LuWO4Cl (P-1) was studied in DFT (r2SCAN), where its rms displacement at 298 K (Lu, a) equals 0.079 Å, its rms displacement at 298 K (Lu, b) equals 0.078 Å, its rms displacement at 298 K (Lu, c) equals 0.086 Å, its rms displacement at 298 K (W, a) equals 0.080 Å, its rms displacement at 298 K (W, b) equals 0.072 Å and its rms displacement at 298 K (W, c) equals 0.082 Å.
monoclinic Dy₂O₃ was studied in DFT (r2SCAN), where its rms displacement at 298 K (Dy, a) equals 0.072 Å, its rms displacement at 298 K (Dy, b) equals 0.062 Å, its rms displacement at 298 K (Dy, c) equals 0.069 Å, its rms displacement at 298 K (O, a) equals 0.089 Å, its rms displacement at 298 K (O, b) equals 0.077 Å and its rms displacement at 298 K (O, c) equals 0.081 Å.
Within DFT (r2SCAN), tetragonal FNa₅O₁₆Si₄Tb₄ (I4̄, #82) is found to have a rms displacement at 298 K (Na, c) of 0.159 Å, a rms displacement at 298 K (Na, perpendicular to c) of 0.109 Å, a rms displacement at 298 K (Tb, c) of 0.069 Å, a rms displacement at 298 K (Tb, perpendicular to c) of 0.064 Å, a rms displacement at 298 K (Si, c) of 0.061 Å and a rms displacement at 298 K (Si, perpendicular to c) of 0.068 Å.
Within r2SCAN+U, triclinic BaFeO₈S₂ (P1̄, #2) is found to have a rms displacement at 298 K (Ba, a) of 0.102 Å, a rms displacement at 298 K (Ba, b) of 0.101 Å, a rms displacement at 298 K (Ba, c) of 0.095 Å, a rms displacement at 298 K (Fe, a) of 0.094 Å, a rms displacement at 298 K (Fe, b) of 0.093 Å and a rms displacement at 298 K (Fe, c) of 0.087 Å.
Within r2SCAN+rVV10, monoclinic Ba₄S₂SeTe (P2/m, #10) is found to have a rms displacement at 298 K (Ba, a) of 0.106 Å, a rms displacement at 298 K (Ba, b) of 0.103 Å, a rms displacement at 298 K (Ba, c) of 0.106 Å, a rms displacement at 298 K (Te, a) of 0.104 Å, a rms displacement at 298 K (Te, b) of 0.104 Å and a rms displacement at 298 K (Te, c) of 0.103 Å.
Within DFT (r2SCAN), rhombohedral CdN₃O₆Rb (R3, #146) is found to have a rms displacement at 298 K (Rb, c) of 0.149 Å, a rms displacement at 298 K (Rb, perpendicular to c) of 0.160 Å, a rms displacement at 298 K (Cd, c) of 0.110 Å, a rms displacement at 298 K (Cd, perpendicular to c) of 0.115 Å, a rms displacement at 298 K (N, c) of 0.132 Å and a rms displacement at 298 K (N, perpendicular to c) of 0.132 Å.
rhombohedral BeS₄Zn₃ (R3m, #160) was studied in DFT (r2SCAN), where its rms displacement at 298 K (Zn, c) equals 0.098 Å, its rms displacement at 298 K (Zn, perpendicular to c) equals 0.100 Å, its rms displacement at 298 K (Be, c) equals 0.093 Å, its rms displacement at 298 K (Be, perpendicular to c) equals 0.104 Å, its rms displacement at 298 K (S, c) equals 0.084 Å and its rms displacement at 298 K (S, perpendicular to c) equals 0.087 Å.
orthorhombic FePd₅ (Cmmm, #65) was studied in DFT (r2SCAN), where its rms displacement at 298 K (Fe, a) equals 0.081 Å, its rms displacement at 298 K (Fe, b) equals 0.084 Å, its rms displacement at 298 K (Fe, c) equals 0.084 Å, its rms displacement at 298 K (Pd, a) equals 0.074 Å, its rms displacement at 298 K (Pd, b) equals 0.074 Å and its rms displacement at 298 K (Pd, c) equals 0.074 Å.